First-principles data

Within r2SCAN meta-GGA, trigonal PdKRbC2 in P3m1, #156 is found to have a conventional cell volume (Z = 1) of 126.4 Å³. Within r2SCAN meta-GGA, In7AlP8 in R3m is found to have a unit cell volume (hexagonal axes) of 1203 Å³ and a number of formula units Z of 3. Within r2SCAN meta-GGA, hexagonal WC is found to have a unit-cell volume of 20.84 Å³, a number of atoms in the cell of 2 and a volume per atom of 10.42 Å³. B1 LiCl was studied in DFT (PBEsol), where its volume of the conventional unit cell (Z = 4) equals 131.8 Å³ and its volume per atom equals 16.47 Å³. orthorhombic Zn3STe2 in C222, #21 was studied in PET-MAD-S 1.6 (machine-learned potential), where its cell volume equals 607.0 Å³ and its number of atoms in the cell equals 24. hexagonal GaAgCu6 in P-6m2, #187 was studied in r2SCAN meta-GGA, where its unit cell volume (Z = 1) equals 100.5 Å³ and its volume per atom equals 12.56 Å³. rhombohedral ReCr2SrO6 in R-3, #148 was studied in r²SCAN+U, where its cell volume V (hexagonal axes) equals 408.9 Å³ and its number of formula units Z equals 3. Within PET-OMATPES (a learned potential that was trained on r²SCAN), at its own relaxed structure and not DFT's, zinc-blende HgSe is found to have a unit-cell volume of 237.4 Å³ and a number of formula units Z of 4. Within r2SCAN meta-GGA, rhombohedral CrPbF6 in R-3m, #166 is found to have a unit cell volume (hexagonal axes, 24 atoms) of 305.9 Å³. Within r²SCAN+D3(BJ), BiNbO4 in Pbcn is found to have a unit cell volume of 337.0 Å³ and a number of formula units Z of 4. Within DFT (PBEsol), rhombohedral perovskite GaLaO3 is found to have a unit-cell volume (hexagonal axes) of 351.1 Å³ and a number of formula units Z of 6. trigonal Sn2Ag2LaSr in P-3m1, #164 was studied in HISS+SOC, where its unit cell volume equals 167.2 Å³ and its number of formula units Z equals 1. monoclinic Al8P5As3 in Pm, #6 was studied in DFT (PBE), where its unit cell volume equals 349.0 Å³ and its number of formula units Z equals 1. tetragonal Cu2ZrGe2 in I4/mmm, #139 was studied in DFT-LDA, where its unit cell volume equals 148.6 Å³ and its number of atoms in the cell equals 10. trigonal ReNb2ZrS8 in P3m1, #156 was studied in HSE06+D3(BJ), where its conventional cell volume equals 222.8 Å³ and its number of atoms in the cell equals 12. cubic Al6Sr4O12Te in I-43m, #217 was studied in r2SCAN meta-GGA, where its cell volume equals 828.9 Å³ and its number of formula units Z equals 2. Within r²SCAN+rVV10, orthorhombic HfCuRbTe2S in Cmcm, #63 is found to have a unit cell volume (24 atoms) of 640.3 Å³ and a volume per atom of 26.68 Å³. monoclinic Sn7Se6Te in C2/m, #12 was studied in PET-OMat-S (machine-learned potential), where its unit-cell volume (28 atoms) equals 797.1 Å³. tetragonal SnPt2Ba5 in I4/mcm, #140 was studied in DFT (PBEsol), where its volume of the unit cell (32 atoms) equals 1121 Å³ and its volume per atom equals 35.03 Å³. CsGeBiI6 in P-31c was studied in r2SCAN meta-GGA, where its unit cell volume (Z = 2) equals 927.6 Å³. Within r2SCAN meta-GGA, orthorhombic Au3Mg5 in Cmmm, #65 is found to have a unit cell volume (16 atoms) of 291.2 Å³ and a volume per atom of 18.20 Å³. tetragonal TiCu2Ag2Te4 in I-42m, #121 was studied in r²SCAN0, where its conventional cell volume (Z = 2) equals 483.1 Å³. TaCu5Al4 in P4/mmm was studied in DFT (PBEsol), where its unit cell volume (Z = 1) equals 131.6 Å³ and its volume per atom equals 13.16 Å³. monoclinic C12H16K2MgN12O16 in C2/m, #12 was studied in r²SCAN+rVV10, where its unit cell volume equals 1117 Å³ and its number of atoms in the cell equals 118. Within DFT (PBE), Heusler LiAg2In in Fm-3m is found to have a unit-cell volume (Z = 4) of 292.2 Å³. Within r2SCAN meta-GGA, trigonal Pb2CaF6 in P-3m1, #164 is found to have a unit-cell volume (9 atoms) of 144.4 Å³. tetragonal PtRu in P4/nmm, #129 was studied in DFT-LDA, where its unit cell volume (Z = 2) equals 55.38 Å³. Within SevenNet-0 (machine-learned potential), monoclinic Co2MoTi3Si2Ge in Pm, #6 is found to have a conventional cell volume (9 atoms) of 125.7 Å³ and a volume per atom of 13.97 Å³. NaScCdH6 in P-6 was studied in SevenNet-l3i5 (machine-learned potential), where its cell volume V (Z = 1) equals 96.37 Å³ and its volume per atom equals 10.71 Å³. orthorhombic Ir3Hg5Te6 in Cmcm, #63 was studied in r2SCAN meta-GGA, where its unit cell volume equals 1537 Å³ and its number of formula units Z equals 4. Within r2SCAN meta-GGA, trigonal Tl2PdF6 in P-3m1, #164 is found to have a cell volume V (Z = 1) of 143.2 Å³ and a volume per atom of 15.91 Å³. Within PBE+D3(BJ), monoclinic BiSb3Te6 in Cm, #8 is found to have a unit cell volume of 625.2 Å³, a number of atoms in the cell of 20 and a volume per atom of 31.26 Å³.